DFT results

L10 CuNi / DFT-PBEsol / magnetic moment per formula unit 0.00 μB
Ru<sub>4</sub>Hg<sub>3</sub>SrO<sub>12</sub> [C2/m] / DFT-r2SCAN / magnetic moment per formula unit 0.00 μB
SnAu<sub>4</sub>O<sub>4</sub> [P4<sub>2</sub>/n] / DFT-r2SCAN / magnetic moment per formula unit 0.00 μB
Sn<sub>2</sub>Zn<sub>15</sub>Ge<sub>15</sub>As<sub>32</sub> [P-4] / DFT-HSE06 / magnetic moment per formula unit 0.00 μB
Hg<sub>2</sub>MgSe<sub>3</sub> [Imm2] / DFT-HSE06 / magnetic moment per formula unit 0.00 μB
ZrIn<sub>4</sub>S<sub>8</sub> [R3m] / r2SCAN+rVV10 / magnetic moment per formula unit 0.00 μB
Cr<sub>5</sub>Ge<sub>3</sub> [I4/mcm] / AM05 / magnetic moment per formula unit 0.00 μB
TcNaO<sub>3</sub> [Pnma] / DFT-PBEsol / magnetic moment per formula unit 0.00 μB
GaInAg<sub>2</sub>Se<sub>4</sub> [I-4] / r2SCAN+rVV10 / magnetic moment per formula unit 0.00 μB
ZnMoN2 [P63mc] / DFT-r2SCAN / magnetic moment per formula unit 0.00 μB
Zn<sub>7</sub>Rh [Fm-3m] / DFT-r2SCAN / magnetic moment per formula unit 0.00 μB
Ta<sub>6</sub>Ba<sub>4</sub>O<sub>19</sub> [I23] / r2SCANh / magnetic moment per formula unit 0.00 μB